| Formula | Symmetry | Functional | Remark | Result |
|---|---|---|---|---|
| alpha-calcium chromite | - | r2SCAN+U | - | C11 288 GPa; C12 59.2 GPa; C13 89.7 GPa; C22 269 GPa; C23 68.4 GPa; C33 289 GPa |
| PdAu2 | I4/mmm | DFT (r2SCAN) | - | C11 185 GPa; C12 141 GPa; C13 161 GPa; C33 182 GPa; C44 57.4 GPa; C66 32.6 GPa |
| BaSb | P-62m | r2SCAN+rVV10 | - | C11 50.3 GPa; C12 26.5 GPa; C13 21.3 GPa; C33 45.1 GPa; C44 21.1 GPa |
| La3SiBr3 | I4132 | r2SCAN+rVV10 | - | C11 94.2 GPa; C12 5.9 GPa; C44 10.3 GPa |
| Sc2Mg2Cu2AuZn | P-4m2 | DFT (r2SCAN) | - | C11 156 GPa; C12 34.6 GPa; C13 72.4 GPa; C33 119 GPa; C44 61.7 GPa; C66 23.6 GPa |
| lithium yttrium fluoride | I41/a | DFT (r2SCAN) | - | C16 12.7 GPa |
| La2Ru2Cu | Immm | DFT (r2SCAN) | elastically unstable | C44 -9.3 GPa; C55 22.5 GPa; C66 29.3 GPa |
| Ho2NiAs2 | P63/mmc | DFT (r2SCAN) | - | C11 186 GPa; C12 83.7 GPa; C13 69.2 GPa; C33 143 GPa; C44 66.6 GPa |
| Y3ScS6 | R-3 | DFT (r2SCAN) | - | C11 113 GPa; C12 48.4 GPa; C13 57.7 GPa; C33 97.4 GPa; C44 26.8 GPa; C14 -2.8 GPa |
| HfSnO3 | R-3 | r2SCAN+rVV10 | - | C11 172 GPa; C12 55.4 GPa; C13 12.8 GPa; C33 24.8 GPa; C44 9.9 GPa; C14 1.1 GPa |
| HfMo3Mn8 | P3m1 | DFT (r2SCAN) | - | C11 254 GPa; C12 32.8 GPa; C13 57.2 GPa; C33 275 GPa; C44 89.5 GPa; C14 2.2 GPa |
| Ti3Zn7 | C2/m | DFT (r2SCAN) | - | C11 209 GPa; C12 75.4 GPa; C13 55.1 GPa; C22 181 GPa; C23 81.0 GPa; C33 177 GPa |
| Hf3PtAl3Si2 | P-62m | DFT (r2SCAN) | - | C11 195 GPa; C12 113 GPa; C13 123 GPa; C33 228 GPa; C44 88.3 GPa |
| zinc tetracyanidoborate | P-3m1 | r2SCAN+rVV10 | - | C11 44.6 GPa; C12 24.7 GPa; C13 8.9 GPa; C33 31.3 GPa; C44 5.9 GPa; C14 -3.1 GPa |
| FeCo5Ga4 | P4/mmm | DFT (r2SCAN) | - | C11 260 GPa; C12 152 GPa; C13 139 GPa; C33 295 GPa; C44 122 GPa; C66 138 GPa |
| La2Pd2Al3 | C2/m | DFT (r2SCAN) | - | C46 -1.8 GPa |
| Sc3CoCu2 | Cmmm | DFT (r2SCAN) | - | C11 162 GPa; C12 61.1 GPa; C13 65.8 GPa; C22 159 GPa; C23 64.9 GPa; C33 153 GPa |
| AgPS2 | R-3 | DFT (r2SCAN) | - | C15 -1.4 GPa |
| CuN4H12I4 | C2/m | r2SCAN+rVV10 | - | C11 20.3 GPa; C12 13.6 GPa; C13 10.6 GPa; C22 25.2 GPa; C23 1.4 GPa; C33 44.2 GPa |
| Nb5SiAs2 | I4/mcm | DFT (r2SCAN) | - | C11 357 GPa; C12 143 GPa; C13 125 GPa; C33 294 GPa; C44 95.1 GPa; C66 124 GPa |
| Zr3Ru | Immm | DFT (r2SCAN) | - | C11 214 GPa; C12 65.4 GPa; C13 85.1 GPa; C22 206 GPa; C23 75.7 GPa; C33 198 GPa |
| Ni4RhZn5 | P4/mmm | DFT (r2SCAN) | - | C11 193 GPa; C12 184 GPa; C13 145 GPa; C33 244 GPa; C44 114 GPa; C66 125 GPa |
| orthorhombic silicon(IV) sulfide | - | r2SCAN+rVV10 | - | C11 14.5 GPa; C12 11.5 GPa; C13 -1.3 GPa; C22 14.2 GPa; C23 5.1 GPa; C33 139 GPa |
| ZrCuAl2 | R-3m | DFT (r2SCAN) | - | C11 245 GPa; C12 57.8 GPa; C13 76.8 GPa; C33 248 GPa; C44 96.4 GPa; C14 -4.5 GPa |
| Pt5In2S6 | P21/c | DFT (r2SCAN) | - | C46 4.1 GPa |
| ScHfIn2 | P4/mmm | DFT (r2SCAN) | - | C11 153 GPa; C12 47.7 GPa; C13 62.8 GPa; C33 139 GPa; C44 71.2 GPa; C66 43.4 GPa |
| NdCoAl4 | Pmma | DFT (r2SCAN) | - | C44 89.9 GPa; C55 57.9 GPa; C66 94.8 GPa |
| Sr2ZnHfS5 | Cmc21 | DFT (r2SCAN) | - | C44 28.1 GPa; C55 35.9 GPa; C66 34.9 GPa |
| CeCuSe2 | P21/c | DFT (r2SCAN) | - | C11 83.8 GPa; C12 45.6 GPa; C13 41.5 GPa; C22 131 GPa; C23 43.1 GPa; C33 109 GPa |
| Cs2AlP3O10 | P21/c | DFT (r2SCAN) | - | C46 -2.8 GPa |
| Cu2ZrTeS2 | C2/m | DFT (r2SCAN) | - | C11 88.9 GPa; C12 35.1 GPa; C13 30.3 GPa; C22 108 GPa; C23 29.0 GPa; C33 50.9 GPa |
| C14H14N2O | P-1 | r2SCAN+rVV10 | - | C11 17.7 GPa; C12 11.3 GPa; C13 6.8 GPa; C22 30.9 GPa; C23 7.3 GPa; C33 19.6 GPa |